DFT results

Crystal	Space group	Functional	Remark	Result
CsFe2As2	I4/mmm	DFT-PBEsol	-	volume of the conventional unit cell (Z = 2) 208.8 Å³
Ca$_2$VO$_4$	I4/mmm	DFT (r2SCAN)	-	unit cell volume (14 atoms) 165.6 Å³
Hf$_2$PdH$_2$	I4/mmm	DFT-PBEsol	-	volume of the conventional unit cell 121.9 Å³; number of atoms in the cell 10
AlTi3N4	Pm-3m	DFT (r2SCAN)	-	unit cell volume (Z = 1) 74.08 Å³; volume per atom 9.260 Å³
Mg$_2$SnTe$_4$	I$\bar{4}$	r2SCAN+rVV10	-	cell volume V (Z = 2) 485.0 Å³
α-VIr	Cmmm	RPBE	-	unit cell volume (Z = 4) 112.3 Å³
BaZnO$_2$ (barium zincate)	P4/nmm	rigid-ion Morse (force field)	-	cell volume 118.5 Å³; number of formula units Z 2
Ba6Al4(B6O13)(B6O14)(BO3)2	P-1	rVV10	-	unit cell volume (Z = 2) 1451 Å³; volume per atom 12.73 Å³
Na$_2$Sr$_3$Pd	Cmmm	DFT (r2SCAN)	-	unit cell volume (12 atoms) 505.4 Å³
Na2HfBrI5	I4mm	r2SCAN+SOC	-	conventional cell volume (Z = 2) 821.3 Å³
Ta2MnSi6	Immm	DFT (r2SCAN)	-	cell volume (Z = 2) 245.7 Å³
B1 indium arsenide	-	r2SCAN-L	-	conventional cell volume 186.5 Å³; number of atoms in the cell 8
CaLa$_2$SnO$_6$	R$\bar{3}$	SevenNet-l3i5 (machine-learned potential)	-	unit cell volume (hexagonal axes) 450.3 Å³; number of formula units Z 3
H (hydrogen)	Pa$\bar{3}$	HSE06+D3	doubtful: two programs disagree under rVV10	conventional cell volume (8 atoms) 84.88 Å³
YGaBN$_3$	Cm	DFT-PBEsol	-	unit cell volume (12 atoms) 130.9 Å³; volume per atom 10.91 Å³
SrAl$_2$Te$_4$	I422	DFT (r2SCAN)	-	cell volume V (Z = 2) 473.9 Å³